According to PET-OMAD, quasi-harmonic to first order (on a structure that the potential relaxed and DFT didn't), MgNb2S4 (#6) has a mean linear thermal expansion at 300 K by a learned potential of 10.5 10⁻⁶/K, a mean linear thermal expansion from 300 to 1000 K by a learned potential of 11.6 10⁻⁶/K and a mean Grüneisen parameter at 300 K by a learned potential of 1.25.
According to PET-OMAD, quasi-harmonic to first order (on a structure that the potential relaxed and DFT didn't), CaHgSi (#189) has a mean linear thermal expansion at 300 K by a learned potential of 19.3 10⁻⁶/K, a mean Grüneisen parameter at 300 K by a learned potential of 1.79, a thermal expansion along a at 300 K by a learned potential of 18.7 10⁻⁶/K, a thermal expansion along b at 300 K by a learned potential of 18.7 10⁻⁶/K and a thermal expansion along c at 300 K by a learned potential of 20.4 10⁻⁶/K.
At the a learned potential, quasi-harmonic to first order, on a structure that the potential relaxed and DFT didn't level, LaCo2B2 (#14) shows a mean linear thermal expansion at 300 K by a learned potential of 7.5 10⁻⁶/K, a mean linear thermal expansion from 300 to 1000 K by a learned potential of 8.8 10⁻⁶/K, a mean Grüneisen parameter at 300 K by a learned potential of 1.34 and a thermal pressure coefficient at 300 K by a learned potential of 3.47 MPa/K.
At the a learned potential, quasi-harmonic to first order, on a structure that the potential relaxed and DFT didn't level, MgRh6PbB (F-43m) shows a mean linear thermal expansion at 300 K by a learned potential of 8.8 10⁻⁶/K, a mean linear thermal expansion from 300 to 1000 K by a learned potential of 9.4 10⁻⁶/K, a mean Grüneisen parameter at 300 K by a learned potential of 2.00, a thermal pressure coefficient at 300 K by a learned potential of 5.28 MPa/K, a thermal expansion along a at 300 K by a learned potential of 8.8 10⁻⁶/K and a thermal expansion along b at 300 K by a learned potential of 8.8 10⁻⁶/K.
As measured, AgCd (Pm-3m) has a linear thermal expansion coefficient of 20 10⁻⁶/K (293 K). According to PET-OMat, quasi-harmonic to first order (on a structure that the potential relaxed and DFT didn't), AgCd (#62) has a mean linear thermal expansion at 300 K by a learned potential of 31.1 10⁻⁶/K, a thermal expansion along a at 300 K by a learned potential of 7.3 10⁻⁶/K, a thermal expansion along b at 300 K by a learned potential of 47.6 10⁻⁶/K and a thermal expansion along c at 300 K by a learned potential of 38.5 10⁻⁶/K.
According to PET-OMAD, quasi-harmonic to first order (on a structure that the potential relaxed and DFT didn't), SrTiN2 (P4/nmm) has a mean linear thermal expansion at 300 K by a learned potential of 6.5 10⁻⁶/K, a mean linear thermal expansion from 300 to 1000 K by a learned potential of 7.7 10⁻⁶/K, a mean Grüneisen parameter at 300 K by a learned potential of 1.06, a thermal expansion along a at 300 K by a learned potential of 10.8 10⁻⁶/K, a thermal expansion along b at 300 K by a learned potential of 10.8 10⁻⁶/K and a thermal expansion along c at 300 K by a learned potential of -2.1 10⁻⁶/K.
At the PET-OMAD, quasi-harmonic to first order (on a structure that the potential relaxed and DFT didn't) level, CaMg2Sb2 (#164) shows a mean linear thermal expansion at 300 K by a learned potential of 16.8 10⁻⁶/K, a mean Grüneisen parameter at 300 K by a learned potential of 1.39, a thermal expansion along a at 300 K by a learned potential of 10.8 10⁻⁶/K, a thermal expansion along b at 300 K by a learned potential of 10.8 10⁻⁶/K and a thermal expansion along c at 300 K by a learned potential of 28.8 10⁻⁶/K.
According to PET-MAD, quasi-harmonic to first order (on a structure that the potential relaxed and DFT didn't), Ti2AlB2 (#187) has a mean linear thermal expansion at 300 K by a learned potential of 10.1 10⁻⁶/K, a mean linear thermal expansion from 300 to 1000 K by a learned potential of 12.0 10⁻⁶/K, a thermal expansion along a at 300 K by a learned potential of 9.8 10⁻⁶/K, a thermal expansion along b at 300 K by a learned potential of 9.8 10⁻⁶/K and a thermal expansion along c at 300 K by a learned potential of 10.7 10⁻⁶/K.
At the a learned potential, quasi-harmonic to first order, on a structure that the potential relaxed and DFT didn't level, MgNiN (#131) shows a mean linear thermal expansion at 300 K by a learned potential of 8.8 10⁻⁶/K, a mean linear thermal expansion from 300 to 1000 K by a learned potential of 10.2 10⁻⁶/K, a mean Grüneisen parameter at 300 K by a learned potential of 1.04, a thermal pressure coefficient at 300 K by a learned potential of 2.90 MPa/K, a thermal expansion along a at 300 K by a learned potential of 4.8 10⁻⁶/K and a thermal expansion along b at 300 K by a learned potential of 4.8 10⁻⁶/K.
At the a learned potential, quasi-harmonic to first order, on a structure that the potential relaxed and DFT didn't level, Pd2CdIn3 (#51) shows a mean linear thermal expansion at 300 K by a learned potential of 13.3 10⁻⁶/K, a mean linear thermal expansion from 300 to 1000 K by a learned potential of 13.6 10⁻⁶/K, a mean Grüneisen parameter at 300 K by a learned potential of 1.87, a thermal pressure coefficient at 300 K by a learned potential of 3.56 MPa/K, a thermal expansion along a at 300 K by a learned potential of 13.3 10⁻⁶/K and a thermal expansion along b at 300 K by a learned potential of 13.5 10⁻⁶/K.
According to a learned potential, quasi-harmonic to first order, on a structure that the potential relaxed and DFT didn't, Zr5Os3N (#193) has a mean linear thermal expansion at 300 K by a learned potential of 7.7 10⁻⁶/K, a mean linear thermal expansion from 300 to 1000 K by a learned potential of 8.1 10⁻⁶/K, a mean Grüneisen parameter at 300 K by a learned potential of 2.00, a thermal pressure coefficient at 300 K by a learned potential of 4.49 MPa/K, a thermal expansion along a at 300 K by a learned potential of 8.2 10⁻⁶/K and a thermal expansion along b at 300 K by a learned potential of 8.2 10⁻⁶/K.
At the a learned potential, quasi-harmonic to first order, on a structure that the potential relaxed and DFT didn't level, Ho2MgZrAs4 (#123) shows a mean linear thermal expansion at 300 K by a learned potential of 11.3 10⁻⁶/K, a mean linear thermal expansion from 300 to 1000 K by a learned potential of 11.7 10⁻⁶/K, a mean Grüneisen parameter at 300 K by a learned potential of 1.66, a thermal pressure coefficient at 300 K by a learned potential of 2.96 MPa/K, a thermal expansion along a at 300 K by a learned potential of 11.7 10⁻⁶/K and a thermal expansion along b at 300 K by a learned potential of 11.7 10⁻⁶/K.
At the a learned potential, quasi-harmonic to first order, on a structure that the potential relaxed and DFT didn't level, Ni7Ga9 (#164) shows a mean linear thermal expansion at 300 K by a learned potential of 15.2 10⁻⁶/K, a mean linear thermal expansion from 300 to 1000 K by a learned potential of 15.8 10⁻⁶/K, a mean Grüneisen parameter at 300 K by a learned potential of 2.16, a thermal pressure coefficient at 300 K by a learned potential of 6.40 MPa/K, a thermal expansion along a at 300 K by a learned potential of 14.7 10⁻⁶/K and a thermal expansion along b at 300 K by a learned potential of 14.7 10⁻⁶/K.
Experiment gives ZrC (Fm-3m) a linear thermal expansion coefficient of 6.7 10⁻⁶/K (B1 (NaCl), MC_x) and a linear thermal expansion coefficient of 6.93 10⁻⁶/K (face-centred cubic). According to a learned potential, quasi-harmonic to first order, on a structure that the potential relaxed and DFT didn't, zirconium carbide (ZrC) (#225) has a mean linear thermal expansion at 300 K by a learned potential of 5.3 10⁻⁶/K, a mean linear thermal expansion from 300 to 1000 K by a learned potential of 6.3 10⁻⁶/K, a mean Grüneisen parameter at 300 K by a learned potential of 1.55, a thermal pressure coefficient at 300 K by a learned potential of 3.70 MPa/K, a thermal expansion along a at 300 K by a learned potential of 5.3 10⁻⁶/K and a thermal expansion along b at 300 K by a learned potential of 5.3 10⁻⁶/K.
According to PET-OMAD, quasi-harmonic to first order (on a structure that the potential relaxed and DFT didn't), L12 hafnium trialuminide has a mean linear thermal expansion at 300 K by a learned potential of 22.6 10⁻⁶/K, a mean Grüneisen parameter at 300 K by a learned potential of 2.72, a thermal expansion along a at 300 K by a learned potential of 22.6 10⁻⁶/K, a thermal expansion along b at 300 K by a learned potential of 22.6 10⁻⁶/K and a thermal expansion along c at 300 K by a learned potential of 22.6 10⁻⁶/K.
At the a learned potential, quasi-harmonic to first order, on a structure that the potential relaxed and DFT didn't level, Nd2Ni3As4 (#21) shows a mean linear thermal expansion at 300 K by a learned potential of 12.4 10⁻⁶/K, a mean linear thermal expansion from 300 to 1000 K by a learned potential of 12.9 10⁻⁶/K, a mean Grüneisen parameter at 300 K by a learned potential of 1.89, a thermal pressure coefficient at 300 K by a learned potential of 4.21 MPa/K, a thermal expansion along a at 300 K by a learned potential of 14.4 10⁻⁶/K and a thermal expansion along b at 300 K by a learned potential of 8.8 10⁻⁶/K.
According to a learned potential, quasi-harmonic to first order, on a structure that the potential relaxed and DFT didn't, Cu5Te2Br (#19) has a mean linear thermal expansion at 300 K by a learned potential of 18.4 10⁻⁶/K, a mean Grüneisen parameter at 300 K by a learned potential of 1.57, a thermal pressure coefficient at 300 K by a learned potential of 3.30 MPa/K, a thermal expansion along a at 300 K by a learned potential of 20.8 10⁻⁶/K, a thermal expansion along b at 300 K by a learned potential of 4.6 10⁻⁶/K and a thermal expansion along c at 300 K by a learned potential of 30.0 10⁻⁶/K.
According to a learned potential, quasi-harmonic to first order, on a structure that the potential relaxed and DFT didn't, Na3LuH2Si2O8 (#2) has a mean linear thermal expansion at 300 K by a learned potential of 11.4 10⁻⁶/K, a mean linear thermal expansion from 300 to 1000 K by a learned potential of 13.2 10⁻⁶/K, a mean Grüneisen parameter at 300 K by a learned potential of 1.06 and a thermal pressure coefficient at 300 K by a learned potential of 2.55 MPa/K.
According to a learned potential, quasi-harmonic to first order, on a structure that the potential relaxed and DFT didn't, Dy2Hg2Sn (#127) has a mean linear thermal expansion at 300 K by a learned potential of 16.2 10⁻⁶/K, a mean Grüneisen parameter at 300 K by a learned potential of 2.18, a thermal pressure coefficient at 300 K by a learned potential of 3.58 MPa/K, a thermal expansion along a at 300 K by a learned potential of 23.8 10⁻⁶/K, a thermal expansion along b at 300 K by a learned potential of 23.8 10⁻⁶/K and a thermal expansion along c at 300 K by a learned potential of 0.9 10⁻⁶/K.
At the PET-OMat, quasi-harmonic to first order, on a structure that the potential relaxed and DFT didn't level, TbRe2AlC (#63) shows a mean linear thermal expansion at 300 K by a learned potential of 6.6 10⁻⁶/K, a thermal expansion along a at 300 K by a learned potential of 33.8 10⁻⁶/K, a thermal expansion along b at 300 K by a learned potential of -4.0 10⁻⁶/K and a thermal expansion along c at 300 K by a learned potential of -10.1 10⁻⁶/K.
According to PET-OMAD, quasi-harmonic to first order (on a structure that the potential relaxed and DFT didn't), delafossite CuCoO2 (#166) has a mean linear thermal expansion at 300 K by a learned potential of 6.7 10⁻⁶/K, a mean linear thermal expansion from 300 to 1000 K by a learned potential of 8.4 10⁻⁶/K, a mean Grüneisen parameter at 300 K by a learned potential of 1.18, a thermal expansion along a at 300 K by a learned potential of 9.9 10⁻⁶/K, a thermal expansion along b at 300 K by a learned potential of 9.9 10⁻⁶/K and a thermal expansion along c at 300 K by a learned potential of 0.2 10⁻⁶/K.
At the a learned potential, quasi-harmonic to first order, on a structure that the potential relaxed and DFT didn't level, MgSn2Sb2 (#166) shows a mean linear thermal expansion at 300 K by a learned potential of 14.3 10⁻⁶/K, a mean linear thermal expansion from 300 to 1000 K by a learned potential of 14.7 10⁻⁶/K, a mean Grüneisen parameter at 300 K by a learned potential of 1.35, a thermal pressure coefficient at 300 K by a learned potential of 1.97 MPa/K, a thermal expansion along a at 300 K by a learned potential of 13.3 10⁻⁶/K and a thermal expansion along b at 300 K by a learned potential of 13.3 10⁻⁶/K.
At the PET-OMAD, quasi-harmonic to first order (on a structure that the potential relaxed and DFT didn't) level, BaBiO2I (#63) shows a mean linear thermal expansion at 300 K by a learned potential of 19.9 10⁻⁶/K, a thermal expansion along a at 300 K by a learned potential of 29.3 10⁻⁶/K, a thermal expansion along b at 300 K by a learned potential of 10.4 10⁻⁶/K and a thermal expansion along c at 300 K by a learned potential of 19.9 10⁻⁶/K.
According to a learned potential, quasi-harmonic to first order, on a structure that the potential relaxed and DFT didn't, Zr3Mo2Al3B (P63/mcm) has a mean linear thermal expansion at 300 K by a learned potential of 6.1 10⁻⁶/K, a mean linear thermal expansion from 300 to 1000 K by a learned potential of 6.7 10⁻⁶/K, a mean Grüneisen parameter at 300 K by a learned potential of 1.27, a thermal pressure coefficient at 300 K by a learned potential of 2.78 MPa/K, a thermal expansion along a at 300 K by a learned potential of 7.4 10⁻⁶/K and a thermal expansion along b at 300 K by a learned potential of 7.4 10⁻⁶/K.
According to a learned potential, quasi-harmonic to first order, on a structure that the potential relaxed and DFT didn't, LiNi3O4 (#221) has a mean linear thermal expansion at 300 K by a learned potential of 11.4 10⁻⁶/K, a mean linear thermal expansion from 300 to 1000 K by a learned potential of 13.4 10⁻⁶/K, a mean Grüneisen parameter at 300 K by a learned potential of 1.67, a thermal pressure coefficient at 300 K by a learned potential of 6.58 MPa/K, a thermal expansion along a at 300 K by a learned potential of 11.4 10⁻⁶/K and a thermal expansion along b at 300 K by a learned potential of 11.4 10⁻⁶/K.
At the PET-OMat, quasi-harmonic to first order (on a structure that the potential relaxed and DFT didn't) level, PrW4C4 (I4/m) shows a mean linear thermal expansion at 300 K by a learned potential of 6.1 10⁻⁶/K, a mean linear thermal expansion from 300 to 1000 K by a learned potential of 7.1 10⁻⁶/K, a mean Grüneisen parameter at 300 K by a learned potential of 1.35, a thermal expansion along a at 300 K by a learned potential of 8.8 10⁻⁶/K, a thermal expansion along b at 300 K by a learned potential of 8.8 10⁻⁶/K and a thermal expansion along c at 300 K by a learned potential of 0.6 10⁻⁶/K.
At the a learned potential, quasi-harmonic to first order, on a structure that the potential relaxed and DFT didn't level, Tm3Ga2Ge3 (Cmcm) shows a mean linear thermal expansion at 300 K by a learned potential of 13.9 10⁻⁶/K, a mean linear thermal expansion from 300 to 1000 K by a learned potential of 14.3 10⁻⁶/K, a mean Grüneisen parameter at 300 K by a learned potential of 1.74, a thermal pressure coefficient at 300 K by a learned potential of 3.51 MPa/K, a thermal expansion along a at 300 K by a learned potential of 14.6 10⁻⁶/K and a thermal expansion along b at 300 K by a learned potential of 13.8 10⁻⁶/K.
According to a learned potential, quasi-harmonic to first order, on a structure that the potential relaxed and DFT didn't, YCuAl (#189) has a mean linear thermal expansion at 300 K by a learned potential of 13.1 10⁻⁶/K, a mean linear thermal expansion from 300 to 1000 K by a learned potential of 13.6 10⁻⁶/K, a mean Grüneisen parameter at 300 K by a learned potential of 1.61, a thermal pressure coefficient at 300 K by a learned potential of 3.31 MPa/K, a thermal expansion along a at 300 K by a learned potential of 12.0 10⁻⁶/K and a thermal expansion along b at 300 K by a learned potential of 12.0 10⁻⁶/K.
According to a learned potential, quasi-harmonic to first order, on a structure that the potential relaxed and DFT didn't, KSi2N3 (#36) has a mean linear thermal expansion at 300 K by a learned potential of 3.4 10⁻⁶/K, a mean linear thermal expansion from 300 to 1000 K by a learned potential of 5.0 10⁻⁶/K, a mean Grüneisen parameter at 300 K by a learned potential of 0.89, a thermal pressure coefficient at 300 K by a learned potential of 2.04 MPa/K, a thermal expansion along a at 300 K by a learned potential of 1.8 10⁻⁶/K and a thermal expansion along b at 300 K by a learned potential of 4.7 10⁻⁶/K.
According to a learned potential, quasi-harmonic to first order, on a structure that the potential relaxed and DFT didn't, Ca2MgRh5Si2 (#127) has a mean linear thermal expansion at 300 K by a learned potential of 10.0 10⁻⁶/K, a mean linear thermal expansion from 300 to 1000 K by a learned potential of 10.7 10⁻⁶/K, a mean Grüneisen parameter at 300 K by a learned potential of 1.49, a thermal pressure coefficient at 300 K by a learned potential of 3.48 MPa/K, a thermal expansion along a at 300 K by a learned potential of 8.4 10⁻⁶/K and a thermal expansion along b at 300 K by a learned potential of 8.4 10⁻⁶/K.
According to a learned potential, quasi-harmonic to first order, on a structure that the potential relaxed and DFT didn't, Mo2ZnB2 (#59) has a mean linear thermal expansion at 300 K by a learned potential of 7.6 10⁻⁶/K, a mean linear thermal expansion from 300 to 1000 K by a learned potential of 8.6 10⁻⁶/K, a mean Grüneisen parameter at 300 K by a learned potential of 1.61, a thermal pressure coefficient at 300 K by a learned potential of 4.65 MPa/K, a thermal expansion along a at 300 K by a learned potential of 5.3 10⁻⁶/K and a thermal expansion along b at 300 K by a learned potential of 5.9 10⁻⁶/K.
At the a learned potential, quasi-harmonic to first order, on a structure that the potential relaxed and DFT didn't level, MgNb2CN2 (#164) shows a mean linear thermal expansion at 300 K by a learned potential of 7.4 10⁻⁶/K, a mean linear thermal expansion from 300 to 1000 K by a learned potential of 8.9 10⁻⁶/K, a mean Grüneisen parameter at 300 K by a learned potential of 1.88, a thermal pressure coefficient at 300 K by a learned potential of 5.38 MPa/K, a thermal expansion along a at 300 K by a learned potential of 6.8 10⁻⁶/K and a thermal expansion along b at 300 K by a learned potential of 6.8 10⁻⁶/K.